Calculated properties

Within rVV10, MoCr2WTi2 (C2/m, #12) (in the Zr2WCr2Mo lattice) is found to have a density of states within about 0.2 eV of the Fermi energy of 0.625 states/eV per atom.
Within r²SCAN+rVV10, amorphous tin-antimony-selenium (6 at.% Sn, 59 at.% Sb and 35 at.% Se) (remark: a learned potential made the glass) is found to have a dens. of 5.75 g/cm3.
Zn2SnO4 (Cmmm) was studied in r²SCAN + SOC (remark: The undoped crystal's own electrons and holes change the coefficient by 10 μV/K or more up to 10¹⁸ per cm³ at 900 K, and the second set's often at heavier doping and lower temperature too. Those values hang on the gap, and on giving electrons and holes the same relaxation time. r2SCAN usually makes a gap too narrow. HSE06 gives these bands a gap of 2.49 eV), where its σa/τ (undoped, 900 K) equals 0.0048 ×10¹⁸ per Ω m s, its σbb/τ at zero doping and T = 900 K equals 0.0040 ×10¹⁸ per Ω m s and its ratio of c-axis electrical conductivity to relaxation time at 900 K without doping equals 0.0037 ×10¹⁸ per Ω m s.
Within r²SCAN, AlMgSr (Imma, #74) is found to have a computed bandgap of 0.00 eV.
Within SCAN+rVV10, Al5NAs4 (Imm2, #44) is found to have an atomic volume of 19.6 Å^3/atom.
Within r²SCAN, Au2MgSrGe (Imm2, #44) is found to have a bare conduction-electron plasma energy Ep of 5.15 eV, a lowest unscreened intraband plasma energy over electric-field directions of 3.57 eV, a lowest plasmon energy of 12.20 eV, a −Re(ε)/Im(ε) at a wavelength of 633 nm of 0.28 and an opaque-surface solar absorptance α_sol of 41 %.
LaInBi2 (P4/mmm) was studied in HSE06, where its computed bandgap equals 0.00 eV.
SnCa2GeTe4 (Cmmm, #65) was studied in r²SCAN+rVV10, where its modulus of rigidity equals 28 GPa and its Young's modulus E equals 71 GPa.
Sn2PbCaTe4 (P2/m, #10) was studied in HSE06 (remark: doubtful), where its hole effective mass (harmonic mean over directions) equals 0.090 m_e.
Within r²SCAN, Ga2SiS (I-42d) is found to have a modulus of rigidity of 41 GPa and a Young's modulus E of 102 GPa.
Within r²SCAN, Er5Si3 on Si(111), with segregated Ge is found to have a γ_int of 0.37 J m⁻².
MgLiCsS2 (C2/m, #12) was studied in HISS, where its lowest ω_opt(Γ) (< 0 if imaginary) equals 42.69 cm-1.
Within r²SCAN with HSE06 band edges, Al3Pd in contact with HfO2 (remark: a learned potential made the glass; doubtful) is found to have a p-SBH of 4.398 eV.
The (001) facet of tin(IV) oxide (Fd-3m, #227) (4.5-Å-thick slab) was studied in HSE06@PBE, where its computed bandgap equals 2.83 eV. Measurements on SnO2 (P42/mnm) find a band gap of 3.6 eV (n-type).
SnRh2Y5 (I4/mcm, #140) was studied in r²SCAN, where its Fermi-level density of states g(EF) in the presence of SOC equals 0.92 per eV per atom.
Within r²SCAN, Co2BaGe2 (I4/mmm, #139) (remark: without LO-TO splitting) is found to have a highest Γ-point phonon frequency of 277 cm-1.
Within r²SCAN, AlCrMnW (F-43m, #216) is found to have a net spin moment of 0.50 μB/atom.
Sn2Ca3S7 (P63, #173) was studied in r²SCAN+rVV10 shifted to the HSE06 gap, where its refractive index at 589 nm (E ⊥ c) equals 2.29 and its nc(589 nm) equals 2.40.
Within r²SCAN+U, NiAg2O3 (P-3m1, #164) is found to have a d(log moment)/d(log volume) of 0.59 and a bulk modulus of 158 GPa.
Y incorporated on the Sr sublattice in AgLaSrSe2S (Cmcm, #63) (at the allowed chemical potentials that minimize its formation energy) was studied in r²SCAN+rVV10 with HSE06 band edges, where its E_form at the VBM (q = +1) equals 0.05 eV and its E_form at the VBM (q = 0) equals 2.31 eV.
Pb5S4Te (R-3m, #166) (+2% biaxial (11-20) strain at constant perpendicular cell length) was studied in HSE06, where its lowest ω_opt(Γ) (< 0 if imaginary) equals -60.15 cm-1.
Within r²SCAN+D4, W4S9 (R3m, #160) is found to have a K0 of 41 GPa.
Mg2Cs2Po3 (C2/m, #12) was studied in r²SCAN+rVV10, where its E_hull equals 45 meV atom⁻¹, its atomization energy per atom equals 2.78 eV atom⁻¹, its mass per unit volume equals 5.24 g/cm3 and its formation energy with SOC equals -0.905 eV atom⁻¹.
Within r²SCAN, VNi4Cu3 (I4/mmm) is found to have a net spin moment of 0.00 μB/atom.